First-principles data

According to r2SCAN meta-GGA, Pd4HfMg3 (space group I4/mmm) has a total DOS at the Fermi energy calculated with SOC of 0.53 per eV per atom. At the r²SCAN+rVV10 level, C14H14FNO2 (space group P-1) shows an energy above the ground-state hull of 187 meV per atom, a cohesive energy of the solid of 5.00 eV/atom and a density ρ of 1.48 g cm⁻³. At the r2SCAN meta-GGA level, gersdorffite-P213 (nickel sulfarsenide) shows an unscreened free-carrier plasma energy ħω_p of 2.98 eV, an energy of the lowest-lying plasmon of 6.69 eV, a fraction of incident sunlight absorbed by an opaque specimen of 50 %, a visible light transmission (VLT) through a 10 nm film of 30 % and a mean ε2 over 800–2500 nm (interband only, no Drude term) of 23. At the HSE06 hybrid DFT level, AlGd3O6 (space group Cmc21) shows a calculated direct band gap of 5.93 eV and a calculated band gap including spin-orbit coupling of 5.79 eV. At the r2SCAN meta-GGA level, SnNi5As (space group P4/mmm) shows an elastic tensor component C11 of 246 GPa, an elastic tensor component C12 of 135 GPa, an elastic tensor component C13 of 153 GPa, an elastic tensor component C33 of 237 GPa, an elastic tensor component C44 of 72.2 GPa and an elastic tensor component C66 of 42.6 GPa. At the r2SCAN meta-GGA level, CmNi2 (space group Fd-3m) (remark: not the ground state) shows a net magnetic moment μ of 2.35 μ_B/atom. At the r2SCAN meta-GGA level, PdMgBaGe2 (space group I-4m2) shows an average Bader volume per Ba atom of 25.7 Å3, an average Bader volume per Mg atom of 6.8 Å3, an average Bader volume per Pd atom of 24.4 Å3 and an average Bader volume per Ge atom of 27.6 Å3. According to r2SCAN meta-GGA, the Pt 4f core level of Pt2Te3 (space group R-3m) (reference: platinum, in space group 225) has a binding energy with respect to E_F of 72.15 eV, a core-level shift of 1.08 eV, an initial-state core-level shift of 0.43 eV and a screening correction to the initial-state core-level shift of 0.65 eV. At the r²SCAN+U shifted to the HSE06 gap level, ordered spinel Mn3NiLi2O8 shows a long-wavelength refractive index of 2.30, an electronic part of the relative permittivity (ε_el) of 5.27, a refractive index at 589 nm of 2.42, a reciprocal dispersive power of 13, an energy at which direct absorption first reaches 1 per micrometre of 3.59 eV and a calculated absorption edge offset above E_g of 0.45 eV. According to r2SCAN meta-GGA, Nd2CeLa3N6 (space group C2/m) has a NN Ce–N separation of 2.48 Å, a NN Nd–N separation of 2.59 Å and a NN La–N separation of 2.60 Å. At the r2SCAN meta-GGA level, Th3YO8 (space group C2/m) shows an energy above the ground-state hull of 74 meV per atom, a cohesive energy of the solid of 7.60 eV/atom, a density ρ of 8.83 g cm⁻³ and an energy of formation including the spin-orbit interaction of -3.879 eV/atom. According to r²SCAN + SOC, AlCr3V4 (space group P4/mmm) has a V orbital moment for magnetization along the c axis of -0.017 Bohr magnetons and a V orbital moment for magnetization along the a axis of -0.014 Bohr magnetons.